crystal; space group; functional; result
BaPtInGe2; I4mm; HISS; "cell volume (10 atoms) 231.6 Å³; volume per atom 23.16 Å³"
lithium scandate (LiScO2); Pnma; DFT (r2SCAN); cell volume (16 atoms) 186.6 Å³
TaFe2; P63/mmc; DFT (r2SCAN); cell volume (Z = 4) 161.4 Å³
PtAgCuAl; Pmmm; PET-MAD-S 1.6 (machine-learned potential); "cell volume 57.73 Å³; number of formula units Z 1; volume per atom 14.43 Å³"
GaSbSe2Te; P3m1; DFT (LDA); cell volume (Z = 1) 126.7 Å³
BaCaZr2O6; I-42m; DFT-PBEsol; "cell volume 274.9 Å³; number of formula units Z 2; volume per atom 13.74 Å³"
Rh2CoNiTi3Al; Amm2; DFT-PBEsol; cell volume (Z = 2) 215.4 Å³
ThNiSi2; Cmcm; BEEF-vdW; cell volume (16 atoms) 279.5 Å³
Sr2RhAgN; P4/mmm; MACE-MPA-0 (machine-learned potential); cell volume (Z = 1) 115.4 Å³
Ag2HgSnSe2S2; C2; DFT (r2SCAN); "cell volume 420.9 Å³; number of atoms in the cell 16"
Bi4Nb2O11; P-1; DFT (r2SCAN); "cell volume (Z = 2) 495.7 Å³; volume per atom 14.58 Å³"
Al4AsP3; P-43m; PBEsol+D3(BJ); "cell volume 164.3 Å³; number of formula units Z 1"